Calculations on TaFeP (Pnma) with r2SCAN yield an energy above hull of 0.0 meV/atom, a cohesive energy of 6.07 eV/atom, a states at Fermi level of 0.23 per eV per atom, an unenhanced Sommerfeld coefficient of 1.65 mJ/(mol K²), a density of 11.92 g/cm³ and a formation energy with spin-orbit coupling of -0.731 eV/atom.
Calculations on Y2NiRhB2N2 (P-4m2) with r2SCAN yield an energy above hull of 0.0 meV/atom, a cohesive energy of 6.31 eV/atom, a states at Fermi level of 0.32 per eV per atom, an unenhanced Sommerfeld coefficient of 6.08 mJ/(mol K²) and a density of 6.77 g/cm³.
With r2SCAN, we obtain for MnNi2Pt (P4/mmm) an energy above hull of 22 meV/atom, a cohesive energy of 4.91 eV/atom, a states at Fermi level of 0.47 per eV per atom, an unenhanced Sommerfeld coefficient of 4.44 mJ/(mol K²), a density of 12.15 g/cm³ and a formation energy with spin-orbit coupling of -0.352 eV/atom.
Calculations on tetragonal Sr2MgIn3Sn4 (#115) with r2SCAN yield an energy above hull of 85 meV/atom, a cohesive energy of 2.89 eV/atom, a states at Fermi level of 0.28 per eV per atom, an unenhanced Sommerfeld coefficient of 6.5 mJ/(mol K²), a density of 5.59 g/cm³ and a formation energy with spin-orbit coupling of -0.340 eV/atom.
Calculations on monoclinic Sc8PtAg2 (#12) with r2SCAN yield an energy above hull of 29 meV/atom, a cohesive energy of 4.33 eV/atom, a states at Fermi level of 0.45 per eV per atom, an unenhanced Sommerfeld coefficient of 11.6 mJ/(mol K²), a density of 5.35 g/cm³ and a formation energy with spin-orbit coupling of -0.365 eV/atom.
Calculations on RhPtSn4 (P4/mmm) with r2SCAN yield an energy above hull of 0.0 meV/atom, a cohesive energy of 4.46 eV/atom, a states at Fermi level of 0.27 per eV per atom, an unenhanced Sommerfeld coefficient of 3.84 mJ/(mol K²), a density of 9.78 g/cm³ and a formation energy with spin-orbit coupling of -0.423 eV/atom.
Calculations on orthorhombic La3Y4In4 (#71) with r2SCAN yield an energy above hull of 90 meV/atom, a cohesive energy of 3.89 eV/atom, a states at Fermi level of 0.65 per eV per atom, an unenhanced Sommerfeld coefficient of 16.8 mJ/(mol K²) and a density of 5.76 g/cm³.
Calculations on hexagonal Hf4AlC2Te (#187) with r2SCAN yield an energy above hull of 65 meV/atom, a cohesive energy of 6.63 eV/atom, a states at Fermi level of 0.16 per eV per atom, an unenhanced Sommerfeld coefficient of 3.04 mJ/(mol K²), a density of 10.86 g/cm³ and a formation energy with spin-orbit coupling of -0.814 eV/atom.
With r²SCAN+rVV10, we obtain for orthorhombic Ba2BiTe (#63) an energy above hull of 89 meV/atom, a cohesive energy of 3.90 eV/atom, a states at Fermi level of 0.10 per eV per atom, an unenhanced Sommerfeld coefficient of 0.96 mJ/(mol K²), a density of 5.94 g/cm³ and a formation energy with spin-orbit coupling of -1.536 eV/atom.
Calculations on tetragonal MoRh2Zn (#123) with r2SCAN yield an energy above hull of 0.0 meV/atom, a cohesive energy of 4.84 eV/atom, a states at Fermi level of 0.55 per eV per atom, an unenhanced Sommerfeld coefficient of 5.20 mJ/(mol K²) and a density of 10.94 g/cm³.
Calculations on monoclinic HgSnS (#11) with r²SCAN+rVV10 yield an energy above hull of 92 meV/atom, a cohesive energy of 2.68 eV/atom, a states at Fermi level of 0.04 per eV per atom, an unenhanced Sommerfeld coefficient of 0.27 mJ/(mol K²), a density of 7.11 g/cm³ and a formation energy with spin-orbit coupling of -0.235 eV/atom.
Calculations on orthorhombic Ir4Cu2B3 (#38) with r2SCAN yield an energy above hull of 1 meV/atom, a cohesive energy of 6.30 eV/atom, a states at Fermi level of 0.28 per eV per atom, an unenhanced Sommerfeld coefficient of 5.85 mJ/(mol K²), a density of 15.23 g/cm³ and a formation energy with spin-orbit coupling of -0.191 eV/atom.
With r2SCAN, we obtain for trigonal Mn2Co4Zn3 (#164) an energy above hull of 90 meV/atom, a cohesive energy of 3.34 eV/atom, a states at Fermi level of 0.83 per eV per atom, an unenhanced Sommerfeld coefficient of 17.73 mJ/(mol K²) and a density of 8.32 g/cm³.
Calculations on rhombohedral Mg4PtSi2 (#166) with r2SCAN yield an energy above hull of 106 meV/atom, a cohesive energy of 3.48 eV/atom, a states at Fermi level of 0.38 per eV per atom, an unenhanced Sommerfeld coefficient of 6.23 mJ/(mol K²), a density of 4.10 g/cm³ and a formation energy with spin-orbit coupling of -0.351 eV/atom.
With r2SCAN, we obtain for La2IrGa12 (P4/nbm) an energy above hull of 4 meV/atom, a cohesive energy of 3.78 eV/atom, a states at Fermi level of 0.20 per eV per atom, an unenhanced Sommerfeld coefficient of 7.2 mJ/(mol K²), a density of 7.39 g/cm³ and a formation energy with spin-orbit coupling of -0.511 eV/atom.
With r2SCAN, we obtain for cubic ordered Mo3Ga0.5Al0.5 (#200) an energy above hull of 0.0 meV/atom, a cohesive energy of 5.25 eV/atom, a states at Fermi level of 0.45 per eV per atom, an unenhanced Sommerfeld coefficient of 4.24 mJ/(mol K²) and a density of 9.25 g/cm³.
Calculations on monoclinic SrSb3Se6 (#11) with r²SCAN+rVV10 yield an energy above hull of 55 meV/atom, a cohesive energy of 3.31 eV/atom, a states at Fermi level of 0.30 per eV per atom, an unenhanced Sommerfeld coefficient of 7.1 mJ/(mol K²), a density of 5.49 g/cm³ and a formation energy with spin-orbit coupling of -0.646 eV/atom.
With r2SCAN, we obtain for orthorhombic Er2NiSn6 (#65) (remark: 4f levels left out) an energy above hull of 0.0 meV/atom, a states at Fermi level of 0.31 per eV per atom, an unenhanced Sommerfeld coefficient of 6.57 mJ/(mol K²), a density of 8.60 g/cm³ and a formation energy with spin-orbit coupling of -0.460 eV/atom.
With r²SCAN+U, we obtain for trigonal Sr3Mn4O12 (#164) an energy above hull of 149 meV/atom, a states at Fermi level of 0.36 per eV per atom, an unenhanced Sommerfeld coefficient of 16.1 mJ/(mol K²) and a density of 4.80 g/cm³.
With r2SCAN, we obtain for Y2CuAu3Ga4 (P-4m2) an energy above hull of 11 meV/atom, a cohesive energy of 4.00 eV/atom, a states at Fermi level of 0.42 per eV per atom, an unenhanced Sommerfeld coefficient of 9.8 mJ/(mol K²), a density of 9.74 g/cm³ and a formation energy with spin-orbit coupling of -0.652 eV/atom.
With r2SCAN, we obtain for cubic Rh3BiH (#221) an energy above hull of 0.0 meV/atom, a cohesive energy of 4.27 eV/atom, a states at Fermi level of 0.61 per eV per atom, an unenhanced Sommerfeld coefficient of 7.15 mJ/(mol K²), a density of 13.05 g/cm³ and a formation energy with spin-orbit coupling of -0.033 eV/atom.
With r2SCAN, we obtain for YPdAsO (P4/nmm) an energy above hull of 77 meV/atom, a cohesive energy of 5.48 eV/atom, a states at Fermi level of 0.37 per eV per atom, an unenhanced Sommerfeld coefficient of 3.52 mJ/(mol K²) and a density of 7.08 g/cm³.
Calculations on Mg2ZrFeRh4 (P4/mmm) with r2SCAN yield an energy above hull of 14 meV/atom, a cohesive energy of 5.07 eV/atom, a states at Fermi level of 0.19 per eV per atom, an unenhanced Sommerfeld coefficient of 3.60 mJ/(mol K²) and a density of 8.42 g/cm³.
With r²SCAN+rVV10, we obtain for orthorhombic RbAuSb (#74) an energy above hull of 35 meV/atom, a cohesive energy of 2.92 eV/atom, a states at Fermi level of 0.06 per eV per atom, an unenhanced Sommerfeld coefficient of 0.42 mJ/(mol K²), a density of 6.94 g/cm³ and a formation energy with spin-orbit coupling of -0.429 eV/atom.
Calculations on orthorhombic Ta2PdSe5 (#63) with r²SCAN+rVV10 yield an energy above hull of 27 meV/atom, a cohesive energy of 5.12 eV/atom, a states at Fermi level of 0.12 per eV per atom, an unenhanced Sommerfeld coefficient of 2.32 mJ/(mol K²), a density of 7.78 g/cm³ and a formation energy with spin-orbit coupling of -0.789 eV/atom.
With r2SCAN, we obtain for FeCuGe (P4/nmm) an energy above hull of 94 meV/atom, a cohesive energy of 4.09 eV/atom, a states at Fermi level of 0.49 per eV per atom, an unenhanced Sommerfeld coefficient of 3.45 mJ/(mol K²) and a density of 7.98 g/cm³.
With r2SCAN, we obtain for tetragonal Ti2AuSn (#139) an energy above hull of 0.0 meV/atom, a cohesive energy of 4.48 eV/atom, a states at Fermi level of 0.24 per eV per atom, an unenhanced Sommerfeld coefficient of 2.32 mJ/(mol K²), a density of 9.51 g/cm³ and a formation energy with spin-orbit coupling of -0.482 eV/atom.
With r2SCAN, we obtain for monoclinic BaIrSn (#14) an energy above hull of 30 meV/atom, a cohesive energy of 4.70 eV/atom, a states at Fermi level of 0.50 per eV per atom, an unenhanced Sommerfeld coefficient of 3.51 mJ/(mol K²), a density of 8.36 g/cm³ and a formation energy with spin-orbit coupling of -0.541 eV/atom.
With r2SCAN, we obtain for hexagonal SrPd6Al4 (#187) an energy above hull of 31 meV/atom, a cohesive energy of 4.54 eV/atom, a states at Fermi level of 0.37 per eV per atom, an unenhanced Sommerfeld coefficient of 9.7 mJ/(mol K²) and a density of 7.59 g/cm³.
With r2SCAN, we obtain for orthorhombic La2ScAg (#44) an energy above hull of 56 meV/atom, a cohesive energy of 3.78 eV/atom, a states at Fermi level of 1.23 per eV per atom, an unenhanced Sommerfeld coefficient of 11.60 mJ/(mol K²) and a density of 6.14 g/cm³.
Calculations on cubic Ce2Rh6H (#225) with r2SCAN yield an energy above hull of 0.0 meV/atom, a cohesive energy of 5.39 eV/atom, a states at Fermi level of 0.78 per eV per atom, an unenhanced Sommerfeld coefficient of 16.65 mJ/(mol K²) and a density of 11.2 g/cm³.
Calculations on cubic DyCu4Ag (#216) with r2SCAN yield an energy above hull of 0.0 meV/atom, a states at Fermi level of 0.55 per eV per atom, an unenhanced Sommerfeld coefficient of 7.80 mJ/(mol K²) and a density of 9.87 g/cm³.